compound, space group, theory, result
Li1 Na1 Nb1 S6 Ta1, "R3, No. 146", DFT-PBE, "unit-cell volume (hexagonal axes, 30 atoms) 623.7 Å³; volume per atom 20.79 Å³"
Hg1 Pb2 Se4 Sn1, "P2/m, No. 10", DFT (r2SCAN), cell volume V (Z = 1) 219.0 Å³
Ca2 Pt1 Rh3 Sn4, "P4̄m2, No. 115", DFT (r2SCAN), cell volume V 213.8 Å³; number of formula units Z 1; volume per atom 21.38 Å³
C1 N1 Ta2 V2, "Pm, No. 6", BLYP, cell volume (6 atoms) 76.78 Å³
Co4 Ga4 Hf4 Ir3 Rh1, "P4̄3m, No. 215", DFT-PBEsol, cell volume (Z = 1) 230.4 Å³
Li4 Os4 Pb3 Sn1 V4, "P4̄3m, No. 215", DFT (r2SCAN), volume of the unit cell (16 atoms) 245.3 Å³; volume per atom 15.33 Å³
SmBiV2W2O12, P21, r2SCAN+U, cell volume 435.6 Å³; number of formula units Z 2; volume per atom 12.10 Å³
Ba1 Hf3 Se8 Sr1, "Cm, No. 8", MACE-MPA-0 (machine-learned potential), volume of the unit cell 792.7 Å³; number of atoms in the cell 26